First-principles data

crystal & space group & method & result \\
\hline
Y4ScS7 & Cm & DFT-r2SCAN & volume of the conventional unit cell (24 atoms) 529.7 Å³ \\
MoRu3 & Pmm2 & PET-OMat-S (machine-learned potential) & cell volume 56.96 Å³; number of formula units Z 1 \\